First-principles data

LiICl2 (P6_3/mmc), under 1 GPa | r2SCAN | electron band mass: 0.53 mₑ
manganese germanide (Mn2Ge) (Pnma) | r2SCAN | volume per atom: 15.0 Å³/atom